Calculated properties

formula, space group, theory, unit-cell volume [Å³], number of atoms in the cell
LaPtAs, Cmcm, HSE06, 268.1, 12